PBEsol gives Cr3Si-type Nb₃Al a unit cell volume (Z = 2) of 136.1 Å³.